Computed values

DFT-r2SCAN gives GdAuZn2 (Cmcm, orthorhombic) an EFG tensor eigenvalue V_zz for Gd of 8.64 ×10²¹ V/m², a gadolinium electric field gradient (EFG) asymmetry parameter of 0.12, a Gd quadrupolar coupling constant C_Q (absolute value) of 265 MHz, a highest nuclear quadrupole resonance frequency of gadolinium of 133 MHz, an EFG tensor eigenvalue V_zz for Zn of -2.16 ×10²¹ V/m² and a zinc electric field gradient (EFG) asymmetry parameter of 0.71.

DFT-r2SCAN predicts that Rh9IrZn2 (P4/mmm, tetragonal) has an EFG tensor eigenvalue V_zz for Zn of 0.39 ×10²¹ V/m², a zinc electric field gradient (EFG) asymmetry parameter of 0.00, a Zn quadrupolar coupling constant C_Q (absolute value) of 1.14 MHz and a highest nuclear quadrupole resonance frequency of zinc of 0.342 MHz.

r2SCAN+rVV10 predicts that Tl5SbS4Cl2 (Amm2) has an EFG tensor eigenvalue V_zz for Sb of -2.51 ×10²¹ V/m², an antimony electric field gradient (EFG) asymmetry parameter of 0.36, a Sb quadrupolar coupling constant C_Q (absolute value) of 32.9 MHz, a highest nuclear quadrupole resonance frequency of antimony of 9.63 MHz, an EFG tensor eigenvalue V_zz for Cl of -3.23 ×10²¹ V/m² and a chlorine electric field gradient (EFG) asymmetry parameter of 0.19.

DFT-r2SCAN gives RuIn4 (Im-3m, cubic) an EFG tensor eigenvalue V_zz for Ru of 0.00 ×10²¹ V/m², an EFG tensor eigenvalue V_zz for In of -25.4 ×10²¹ V/m², an indium electric field gradient (EFG) asymmetry parameter of 0.00, an In quadrupolar coupling constant C_Q (absolute value) of 474 MHz and a highest nuclear quadrupole resonance frequency of indium of 78.9 MHz.